Computed values

Formula & Symmetry & Theory & Remark & Result \\
\hline
Nb6Sb3Te11 & R3m & r²SCAN+rVV10 & - & volume of the unit cell (hexagonal axes) 1443 Å³; number of formula units Z 3 \\
SnHf2SiO8 & P-1 & GGA-PBEsol & - & cell volume V 134.3 Å³; number of atoms in the cell 12 \\
Li2Fe(CO3)2 & P21/c & r²SCAN+U & - & volume of the unit cell 284.2 Å³; number of formula units Z 2 \\
CaZnIn & I4/mmm & r²SCAN+SOC & - & cell volume 299.1 Å³; number of formula units Z 4 \\
Ti4SiC2As & P-6m2 & r²SCAN & - & conventional cell volume 104.7 Å³; number of atoms in the cell 8; volume per atom 13.09 Å³ \\
Sr3AuN & Pm-3m & r²SCAN & - & unit-cell volume 137.4 Å³; number of formula units Z 1 \\
Sc2AlN & C2/c & r²SCAN & - & unit-cell volume (48 atoms) 774.2 Å³ \\
zinc germanium dinitride (ZnGeN2) & P3m1 & PET-OMAD-S (machine-learned potential) & - & unit cell volume 46.00 Å³; number of formula units Z 1 \\
Ti2TaCo3 & Cm & GGA-PBEsol & - & volume of the conventional unit cell (24 atoms) 315.2 Å³; volume per atom 13.13 Å³ \\
zinc-blende GaSb & F-43m & PBE+D3 & - & cell volume V 237.6 Å³; number of formula units Z 4 \\
TiNiZnIn & F-43m & r²SCAN & - & volume of the conventional unit cell 240.9 Å³; number of formula units Z 4 \\
LaNiCuAl2 & P4/nmm & r²SCAN & - & volume of the unit cell (Z = 2) 181.8 Å³; volume per atom 18.18 Å³ \\
Zr3N4 & P2/m & r²SCAN & - & unit cell volume 216.0 Å³; number of formula units Z 2 \\
strontium zincate (SrZnO2) & Pnma & GGA-PBE & - & unit cell volume (Z = 4) 227.2 Å³; volume per atom 14.20 Å³ \\
Hf2Ta3 & C2/m & DFT-LDA & - & volume of the conventional unit cell 185.0 Å³; number of atoms in the cell 10 \\
ZrTi3O8 & P3m1 & GGA-PBE & - & unit cell volume 314.3 Å³; number of atoms in the cell 12 \\
β1-trinickel silicide & - & r²SCAN0 & - & volume of the unit cell (4 atoms) 40.48 Å³; volume per atom 10.12 Å³ \\
Cr8Ru & I4/mmm & r²SCAN & - & conventional cell volume (18 atoms) 233.8 Å³; volume per atom 12.99 Å³ \\
TaCo6Ge6 & P6/mmm & r²SCAN & - & volume of the unit cell 164.3 Å³; number of atoms in the cell 13 \\
ZrTi2PdSi4 & Pm & GGA-PBEsol & - & unit-cell volume 123.5 Å³; number of formula units Z 1 \\
HfTe4Cl6 & P-1 & r²SCAN+D4 & - & unit cell volume (Z = 1) 343.9 Å³ \\
Ba2TiSnO6 & P4/mmm & rigid-ion Morse (force field) & - & volume of the unit cell (Z = 1) 134.4 Å³ \\
MoW3Co8 & P-4m2 & r²SCAN & - & unit-cell volume 147.7 Å³; number of formula units Z 1 \\
Ti3TaAl2C2 & P3m1 & OFR2 & - & unit cell volume 110.4 Å³; number of formula units Z 1; volume per atom 13.80 Å³ \\
zinc telluride (ZnTe) & - & DFT-LDA & - & cell volume (8 atoms) 218.7 Å³ \\
CdHg2S2Se & Cmc21 & GGA-PBEsol & - & volume of the unit cell (Z = 4) 629.9 Å³ \\
Zr3SSe3Te2 & P3m1 & HSE06+D3(BJ) & - & cell volume 222.5 Å³; number of atoms in the cell 9 \\
LiZnGaGeP2S2 & P-4 & HSE & - & volume of the conventional unit cell 642.2 Å³; number of atoms in the cell 32 \\
Sr2Mg2SiGe & Pmc21 & r²SCAN & - & unit-cell volume 306.6 Å³; number of atoms in the cell 12 \\
Th4OsCSb2 & P-3m1 & r²SCAN & - & unit-cell volume 217.6 Å³; number of atoms in the cell 8 \\
HfFe2 & Fd-3m & HISS & doubtful & volume of the conventional unit cell (24 atoms) 367.6 Å³ \\
GaAl2P2N & Imm2 & mBEEF & - & volume of the unit cell 200.4 Å³; number of formula units Z 2 \\